Formula; Symmetry; System; Functional; Remark; Result
BeZn3Te4; P-4m2; +2.4% biaxial strain in the (100) plane, other dimensions held; PBEsol; -; "lowest optical-branch frequency at the BZ center (negative for an imaginary mode) 49.86 1/cm; mean high-frequency relative permittivity 8.717; direction-averaged n(0) 2.952"
TiNH; F-43m; on the lattice of ZrNH; HSE06; doubtful; lowest optical-branch frequency at the BZ center (negative for an imaginary mode) -302.6 1/cm
cubic germanium diphosphide; #205; at a pressure of 4 GPa; PBEsol; -; lowest optical-branch frequency at the BZ center (negative for an imaginary mode) 86.86 1/cm
monoclinic KBiO2; #15; +2% equibiaxial strain in (010); r2SCAN; -; "lowest optical-branch frequency at the BZ center (negative for an imaginary mode) 67.90 1/cm; mean high-frequency relative permittivity 3.934; direction-averaged n(0) 1.984"